Computed values

r2SCAN+rVV10 run on Cs2Pd3Te4 (space group Fmmm) finished: entropy of lattice vibrations at 50 K = 93.6 J/(mol K), entropy of lattice vibrations at 100 K = 200.7 J/(mol K), entropy of lattice vibrations at 200 K = 338.4 J/(mol K), entropy of lattice vibrations at 298 K = 424.8 J/(mol K), entropy of lattice vibrations at 600 K = 579.6 J/(mol K), entropy of lattice vibrations at 1000 K = 693.0 J/(mol K)
r2SCAN run on Sr2VO3(PO4) (space group Cm) finished: entropy of lattice vibrations at 50 K = 26 J/(mol K), entropy of lattice vibrations at 100 K = 77 J/(mol K), entropy of lattice vibrations at 200 K = 167 J/(mol K), entropy of lattice vibrations at 298 K = 240 J/(mol K), entropy of lattice vibrations at 600 K = 396 J/(mol K), entropy of lattice vibrations at 1000 K = 526 J/(mol K)
r2SCAN run on CdBeSe2 (space group Pmc21) finished: entropy of lattice vibrations at 50 K = 18.0 J/(mol K), entropy of lattice vibrations at 100 K = 48.0 J/(mol K), entropy of lattice vibrations at 200 K = 96.0 J/(mol K), entropy of lattice vibrations at 298 K = 129.6 J/(mol K), entropy of lattice vibrations at 600 K = 195.2 J/(mol K), entropy of lattice vibrations at 1000 K = 245.2 J/(mol K)
r2SCAN run on AuRhS2 (space group C2/c) finished: entropy of lattice vibrations at 50 K = 16.8 J/(mol K), entropy of lattice vibrations at 100 K = 41.2 J/(mol K), entropy of lattice vibrations at 200 K = 84.8 J/(mol K), entropy of lattice vibrations at 298 K = 118.0 J/(mol K), entropy of lattice vibrations at 600 K = 183.2 J/(mol K), entropy of lattice vibrations at 1000 K = 233.2 J/(mol K)
r2SCAN run on Al4GeS7 (space group Pmn21) finished: entropy of lattice vibrations at 50 K = 40 J/(mol K), entropy of lattice vibrations at 100 K = 108 J/(mol K), entropy of lattice vibrations at 200 K = 230 J/(mol K), entropy of lattice vibrations at 298 K = 325 J/(mol K), entropy of lattice vibrations at 600 K = 517 J/(mol K), entropy of lattice vibrations at 1000 K = 666 J/(mol K)
r2SCAN run on SmMnSbO (space group P4/nmm) finished: entropy of lattice vibrations at 50 K = 16.4 J/(mol K), entropy of lattice vibrations at 100 K = 46.8 J/(mol K), entropy of lattice vibrations at 200 K = 96.0 J/(mol K), entropy of lattice vibrations at 298 K = 130.4 J/(mol K), entropy of lattice vibrations at 600 K = 196.4 J/(mol K), entropy of lattice vibrations at 1000 K = 246.8 J/(mol K)
r2SCAN run on Ba5B4O10F2 (space group C2/c) finished: entropy of lattice vibrations at 50 K = 59 J/(mol K), entropy of lattice vibrations at 100 K = 172 J/(mol K), entropy of lattice vibrations at 200 K = 359 J/(mol K), entropy of lattice vibrations at 298 K = 498 J/(mol K), entropy of lattice vibrations at 600 K = 790 J/(mol K), entropy of lattice vibrations at 1000 K = 1035 J/(mol K)
r2SCAN+rVV10 run on P2Se (space group P21/m) finished: entropy of lattice vibrations at 50 K = 9.3 J/(mol K), entropy of lattice vibrations at 100 K = 27.3 J/(mol K), entropy of lattice vibrations at 200 K = 60.0 J/(mol K), entropy of lattice vibrations at 298 K = 84.6 J/(mol K), entropy of lattice vibrations at 600 K = 133.2 J/(mol K), entropy of lattice vibrations at 1000 K = 170.7 J/(mol K)
r2SCAN run on SrTiIrO6 (space group P312) finished: entropy of lattice vibrations at 50 K = 18.9 J/(mol K), entropy of lattice vibrations at 100 K = 55.8 J/(mol K), entropy of lattice vibrations at 200 K = 127.8 J/(mol K), entropy of lattice vibrations at 298 K = 189.9 J/(mol K), entropy of lattice vibrations at 600 K = 324.0 J/(mol K), entropy of lattice vibrations at 1000 K = 433.8 J/(mol K)
r2SCAN run on ordered RuSb0.5As1.5 (space group Pm) finished: entropy of lattice vibrations at 50 K = 4.8 J/(mol K), entropy of lattice vibrations at 100 K = 23.4 J/(mol K), entropy of lattice vibrations at 200 K = 60.3 J/(mol K), entropy of lattice vibrations at 298 K = 87.0 J/(mol K), entropy of lattice vibrations at 600 K = 137.1 J/(mol K), entropy of lattice vibrations at 1000 K = 174.9 J/(mol K)
r2SCAN+rVV10 run on ordered Hg0.75Cd0.25S (space group Pmn21) finished: entropy of lattice vibrations at 50 K = 22.8 J/(mol K), entropy of lattice vibrations at 100 K = 41.0 J/(mol K), entropy of lattice vibrations at 200 K = 67.6 J/(mol K), entropy of lattice vibrations at 298 K = 85.8 J/(mol K), entropy of lattice vibrations at 600 K = 119.4 J/(mol K), entropy of lattice vibrations at 1000 K = 144.6 J/(mol K)
r2SCAN run on Sr6BiAl(BO3)6 (space group R-3) finished: entropy of lattice vibrations at 50 K = 48 J/(mol K), entropy of lattice vibrations at 100 K = 170 J/(mol K), entropy of lattice vibrations at 200 K = 413 J/(mol K), entropy of lattice vibrations at 298 K = 608 J/(mol K), entropy of lattice vibrations at 600 K = 1040 J/(mol K), entropy of lattice vibrations at 1000 K = 1411 J/(mol K)
r2SCAN run on MgTi2O5 (space group C2/c) finished: entropy of lattice vibrations at 50 K = 3.2 J/(mol K), entropy of lattice vibrations at 100 K = 20.0 J/(mol K), entropy of lattice vibrations at 200 K = 72.0 J/(mol K), entropy of lattice vibrations at 298 K = 124.0 J/(mol K), entropy of lattice vibrations at 600 K = 240.8 J/(mol K), entropy of lattice vibrations at 1000 K = 336.8 J/(mol K); vs measured: MgTi2O5 (Cmcm): standard entropy 30.4 cal/(mol K) (298.16 K, low-temperature calorimetry)
r2SCAN+U run on Ag3CrF7 (space group Cm) finished: entropy of lattice vibrations at 50 K = 51 J/(mol K), entropy of lattice vibrations at 100 K = 126 J/(mol K), entropy of lattice vibrations at 200 K = 251 J/(mol K), entropy of lattice vibrations at 298 K = 343 J/(mol K), entropy of lattice vibrations at 600 K = 521 J/(mol K), entropy of lattice vibrations at 1000 K = 659 J/(mol K)
r2SCAN+rVV10 run on Ba2CaBi2 (space group Cmc21) finished: entropy of lattice vibrations at 50 K = 59.5 J/(mol K), entropy of lattice vibrations at 100 K = 125.0 J/(mol K), entropy of lattice vibrations at 200 K = 204.0 J/(mol K), entropy of lattice vibrations at 298 K = 252.5 J/(mol K), entropy of lattice vibrations at 600 K = 339.0 J/(mol K), entropy of lattice vibrations at 1000 K = 402.5 J/(mol K)
r2SCAN+rVV10 run on Ac2SiI2 (space group R-3m) finished: entropy of lattice vibrations at 50 K = 49.0 J/(mol K), entropy of lattice vibrations at 100 K = 110.0 J/(mol K), entropy of lattice vibrations at 200 K = 187.0 J/(mol K), entropy of lattice vibrations at 298 K = 234.5 J/(mol K), entropy of lattice vibrations at 600 K = 320.5 J/(mol K), entropy of lattice vibrations at 1000 K = 384.0 J/(mol K)